| Compound | Symmetry | Theory | Result |
|---|---|---|---|
| Ta3V2CN4 | P-6m2 | PBEsol | unit cell volume 99.18 Å³; number of formula units Z 1 |
| orthorhombic aluminum oxybromide | #59 | rVV10 | unit cell volume (6 atoms) 101.2 Å³ |
| monoclinic Zr4Ta2NbVGe4 | #12 | PBEsol | unit cell volume 425.7 Å³; number of atoms in the cell 24 |
| monoclinic zirconium silicate | #14 | MACE-MPA-0+D3(BJ) (machine-learned potential) | unit cell volume (12 atoms) 122.2 Å³ |